Calculated properties

Ni5PTi in P4/mmm, no. 123
functional: DFT-r2SCAN
bulk modulus: 207 GPa

Cd2MgS3 in Cmc21, no. 36
functional: DFT-r2SCAN
remark: signs depend on the cell's orientation
Pockels coefficient (r33): -2.16 pm/V
Pockels coefficient (r23): 1.19 pm/V
Pockels coefficient (r42): 1.14 pm/V
Pockels coefficient (r51): 1.04 pm/V
Pockels coefficient (r13): 1.01 pm/V

Mg3O10W2 in P-1, no. 2
functional: r²SCAN+U
volume: 11.3 Å³/atom

C2MgMnO6 in R-3, no. 148, -0.5% biaxial strain parallel to (10-10)
functional: PET-OMat-S (machine-learned potential)
lowest optical phonon at the zone centre (negative if imaginary): 170.2 cm⁻¹

LaAuGe in P-6m2
functional: DFT-HSE06
density of states within about 0.2 eV of the Fermi level: 0.464 states/eV per atom
mean Fermi velocity: 3.573 10⁵ m/s

In2P6Sr5(0 1 0) surface in Pbam, no. 55, P termination above Sr, In and P
functional: r²SCAN+rVV10
theoretical gap at face: 0.30 eV

Cu4Y2Zn5 in Immm, no. 71
functional: DFT-r2SCAN
states at the Fermi level per eV per atom of its element (Y 4d): 1.01
states at the Fermi level per eV per atom of its element (Cu 3d): 0.076
states at the Fermi level per eV per atom of its element (Zn 3d): 0.009

IrLaSn3(1 0 0) surface in I4mm, no. 107, t_film = 4.8 Å
functional: HSE12s
remark: doubtful: it includes the strain energy of another functional's geometry
surface energy: 0.88 J/m2

C3Nb2Zr2(1 0 0) surface in C2/m, no. 12, a half-occupied layer of C termination above Zr
functional: DFT-r2SCAN
outer atoms move out from slab middle (C): -0.23 Å

PtRhCuAl3 in Pmm2, on the lattice of PtAgCuAl3
functional: r²SCAN+SOC
theoretical band gap: 0.00 eV

LaSbSrTe in R3m, no. 160, V_Sr center
functional: r²SCAN+rVV10 with HSE06 band edges
emission width at 300 K (hole capture at charge +1): 0.29 eV

Mg5Pt6Y in P2/m, no. 10
functional: DFT-r2SCAN
plasma frequency: 5.67 eV
rms Fermi velocity: 9.35 ×10⁵ m/s
resistivity times mean free path: 15.0 ×10⁻¹⁶ Ω m²
lowest plasma frequency: 4.67 eV
highest plasma frequency: 7.01 eV
resistivity times mean free path along best axis: 10.2 ×10⁻¹⁶ Ω m²

GaVO4 in I-4, at 4 GPa
functional: DFT-HSE06
lowest optical phonon at the zone centre (negative if imaginary): 136.1 cm⁻¹

Y6Ru5Rh in Immm
functional: DFT-r2SCAN
colour CIELAB (L*): 72
colour CIELAB (a*): 3
colour CIELAB (b*): 9
colour CIELAB (C*): 10

Br6NbV in P-31m, no. 162
functional: rev-vdW-DF2
magnetic moment: 0.22 μB/atom

AlMg3Zn in C2/m, no. 12
functional: DFT-r2SCAN
elastic constant (C11): 73.2 GPa
elastic constant (C12): 32.2 GPa
elastic constant (C13): 45.9 GPa
elastic constant (C22): 99.3 GPa
elastic constant (C23): 26.1 GPa
elastic constant (C33): 69.8 GPa

AlF6NiPd in C2/c, no. 15
functional: r²SCAN+U
energy above hull: 158 meV/atom
density: 4.39 g/cm³

barium magnesium niobium oxide in P-3m1, no. 164, electron carriers
functional: r²SCAN+SOC
highest power factor over relaxation time (300 K): 24 ×10¹⁰ W/(m K² s)
highest power factor over relaxation time (600 K): 54 ×10¹⁰ W/(m K² s)
highest power factor over relaxation time (900 K): 73 ×10¹⁰ W/(m K² s)

MnRh2Zr(1 1 0) surface in Fm-3m, no. 225, t_film = 6.6 Å
functional: DFT-HSE06
theoretical band gap: 0.00 eV

GaHf4InP2 in P-6m2, no. 187
functional: DFT-r2SCAN
resistivity times mean free path along worst axis: 34.6 ×10⁻¹⁶ Ω m²

dichloroquinacridone in P-1, no. 2
functional: DFT-HSE06
theoretical band gap: 1.91 eV

AsGa4P2Sb in P3m1, no. 156
functional: LAK
remark: doubtful: the gap is so narrow that the bands may be inverted
hole mass (harmonic mean over directions): 0.205 m_e

Ge4LaPd4Sr in P4/mmm, no. 123
functional: DFT-r2SCAN
volume: 19.7 Å³/atom

Al3GaIn2N6 in Pm, no. 6, Si_N center (site 2 of 6), 16.7% Si substitution
functional: revPBE0
theoretical gap between filled and empty levels: 0.000 eV